First-principles data

| compound | space group | functional | result |
|---|---|---|---|
| VNiB | Cmcm | r2SCAN | distance to the convex hull 43 meV per atom; cohesive energy per atom 5.75 eV/atom; N(E_F) 0.61 per eV per atom; Sommerfeld parameter γ from the bare DOS at E_F 4.32 mJ/(mol K²); volumetric mass density 7.04 g cm⁻³ |
| TiSbPoO6 | P312 | r2SCAN | distance to the convex hull 151 meV per atom; cohesive energy per atom 4.76 eV/atom; N(E_F) 0.21 per eV per atom; Sommerfeld parameter γ from the bare DOS at E_F 4.41 mJ/(mol K²); volumetric mass density 6.85 g cm⁻³; ΔE_f with SOC -1.771 eV/atom |